Computed values

1. LaFe4P12 (Im-3): DFT (r2SCAN) intraband plasma frequency 1.63 eV, Fermi velocity v_F (rms) 1.71 ×10⁵ m/s, ρ_0λ product 36.6 ×10⁻¹⁶ Ω m²